DFT results

We ran r²SCAN+rVV10 on Zn₅La₄Sr (space group P4/mmm) and found that its unit cell volume is 264.9 Å³ and its number of atoms in the cell is 10.
We ran r2SCAN on Rh3InSnSe2 (space group R-3m) and found that its unit cell volume (hexagonal axes) is 394.0 Å³ and its number of atoms in the cell is 21.
When chalcopyrite GaLiTe₂ is calculated with LDA, the unit cell volume (16 atoms) is 451.6 Å³.
When Ga₃AsP₂ (space group P3m1) is calculated with r2SCAN, the unit cell volume is 126.3 Å³ and the number of atoms in the cell is 6.
When CuGeTeO6 (space group C2/c) is calculated with r²SCAN+U, the unit cell volume (Z = 4) is 388.8 Å³.
We ran PBE+D3(BJ) on MoVS₂Se₂ (space group P3m1) and found that its unit cell volume is 108.6 Å³, its number of formula units Z is 1 and its volume per atom is 18.10 Å³.
We ran r2SCAN on NaLiBeGeSe4 (space group I-4) and found that its unit cell volume (16 atoms) is 369.4 Å³ and its volume per atom is 23.09 Å³.
We ran r²SCAN+rVV10 on CeTlS₂Cl (space group P2₁/m) and found that its unit cell volume (10 atoms) is 291.6 Å³.